AgGaTe2 [I-42d] by r2SCAN, quasi-harmonic to first order, at constant pressure, with the electrons' part, if any => heat capacity at constant pressure at 300 K by r2SCAN 97.6 J/(mol K)
Sr6Mg23Zn [No. 225] by r2SCAN, quasi-harmonic to first order, at constant pressure, with the electrons' part, if any => heat capacity at constant pressure at 300 K by r2SCAN 741 J/(mol K)
NaSrBi [No. 189] by r2SCAN, quasi-harmonic to first order, at constant pressure, with the electrons' part, if any => heat capacity at constant pressure at 300 K by r2SCAN 74.7 J/(mol K)
MgMoO4 [P-1] by r2SCAN, quasi-harmonic to first order, at constant pressure, with the electrons' part, if any => heat capacity at constant pressure at 300 K by r2SCAN 109.8 J/(mol K); vs measured: MgMoO4 (C2/m): heat capacity 111.17 J/(mol K) (298 K)
Ag2SiS3 [No. 14] by r2SCAN, quasi-harmonic to first order, at constant pressure, with the electrons' part, if any => heat capacity at constant pressure at 300 K by r2SCAN 135.6 J/(mol K)
Cu3Sn [No. 194] by r2SCAN, quasi-harmonic to first order, at constant pressure, with the electrons' part, if any => heat capacity at constant pressure at 300 K by r2SCAN 100.8 J/(mol K); vs measured: Cu3Sn (phase not stated): heat capacity 101 J/(mol K) (298 K)
corundum-type Mg4Ta2O9 [No. 165] by r2SCAN, quasi-harmonic to first order, at constant pressure, with the electrons' part, if any => heat capacity at constant pressure at 300 K by r2SCAN 280 J/(mol K)
VCrAl2 [No. 225] by r2SCAN, quasi-harmonic to first order, at constant pressure, with the electrons' part, if any => heat capacity at constant pressure at 300 K by r2SCAN 91.2 J/(mol K)